r2SCAN+rVV10 with HSE06 band edges gives a bilayer with SnS2 on top of GeSe (remark: unreliable, as it has next to no gap) an electron barrier from the bottom layer into the top layer of -1.29 eV.

r2SCAN+rVV10 with HSE06 band edges gives a bilayer with GaSe on top of WTeS an electron barrier from the bottom layer into the top layer of 1.02 eV.

r2SCAN+rVV10 with HSE06 band edges gives a bilayer with GeI2 on top of GeS an electron barrier from the bottom layer into the top layer of -0.505 eV.

r2SCAN+rVV10 with HSE06 band edges predicts that a bilayer with ZrNBr on top of In2Se3-oct has an electron barrier from the bottom layer into the top layer of 0.960 eV.